Calculated properties

When SnCdTe$_2$ (#187) is calculated with r²SCAN+rVV10, the unit cell volume is 322.8 Å³ and the number of atoms in the cell is 8.
We ran optB88-vdW on InCa$_3$O (#221) and found that its unit cell volume is 113.9 Å³, its number of formula units Z is 1 and its volume per atom is 22.78 Å³.
We ran DFT-r2SCAN on AuBS$_2$ (#9) and found that its unit cell volume is 260.0 Å³ and its number of formula units Z is 4.
When In$_4$Mo (#229) is calculated with DFT (LDA), the unit cell volume is 242.2 Å³ and the number of atoms in the cell is 10.
We ran vdW-DF2 on AlNaSiTe$_4$ (#82) and found that its unit cell volume (Z = 2) is 527.2 Å³.
When InNi$_6$As (#123) is calculated with DFT-PBE, the unit cell volume (Z = 1) is 98.45 Å³.
When CoTa$_3$B$_5$ (#190) is calculated with DFT-r2SCAN, the unit cell volume is 177.1 Å³ and the number of formula units Z is 2.
We ran DFT-r2SCAN on Co$_5$Si$_3$ (#193) and found that its unit cell volume (Z = 2) is 174.9 Å³ and its volume per atom is 10.93 Å³.
We ran DFT-HSE06 on Sn$_3$Pd$_6$SrBa$_2$ (#12) and found that its unit cell volume is 609.8 Å³ and its number of formula units Z is 2.
We ran DFT-r2SCAN on Cu$_4$Co$_3$Hf$_2$ (#69) and found that its unit cell volume is 475.2 Å³ and its number of atoms in the cell is 36.
When AlRhTa (#74) is calculated with GAM, the unit cell volume (Z = 4) is 183.7 Å³.
When stannite GaZn$_2$CuSe$_4$ (#121) is calculated with DFT (LDA), the unit cell volume (16 atoms) is 343.2 Å³.
When NaCl-type PuTe is calculated with MACE-MPA-0 (machine-learned potential), the unit cell volume is 249.6 Å³, the number of atoms in the cell is 8 and the volume per atom is 31.20 Å³.
We ran DFT-r2SCAN on W$_2$Hf$_2$C$_3$ (#12) and found that its unit cell volume (Z = 2) is 177.0 Å³.
We ran DFT-r2SCAN on CuYSi (#194) and found that its unit cell volume is 111.7 Å³, its number of atoms in the cell is 6 and its volume per atom is 18.62 Å³.
We ran SevenNet-l3i5 (machine-learned potential) on SnPbZnMgS$_4$ (#10) and found that its unit cell volume is 171.8 Å³, its number of atoms in the cell is 8 and its volume per atom is 21.48 Å³.
When La$_3$O$_4$ (#166) is calculated with DFT-r2SCAN, the unit cell volume (hexagonal axes) is 2226 Å³ and the number of atoms in the cell is 126.
We ran DFT-r2SCAN on SnNaK$_3$ (#217) and found that its unit cell volume is 2261 Å³ and its number of atoms in the cell is 40.
When Nb$_2$MoS$_6$ (#148) is calculated with vdW-DF-cx, the unit cell volume (hexagonal axes, 27 atoms) is 490.6 Å³.
When TaNa$_3$SeS$_3$ (#8) is calculated with DFT-r2SCAN, the unit cell volume (16 atoms) is 464.6 Å³.
When BaNi$_3$V$_2$O$_{10}$H$_2$ (#166) is calculated with r²SCAN+U+rVV10, the unit cell volume (hexagonal axes) is 617.8 Å³ and the number of atoms in the cell is 54.
We ran DFT-r2SCAN on La10Tl3I4 (P31m) and found that its unit cell volume (Z = 1) is 560.5 Å³.
When TiZrSc$_6$O$_2$ (#8) is calculated with DFT-PBEsol, the unit cell volume is 358.6 Å³ and the number of atoms in the cell is 20.
When Fe$_2$C (#140) is calculated with DFT-HSE06 (remark: doubtful), the unit cell volume (Z = 4) is 113.5 Å³.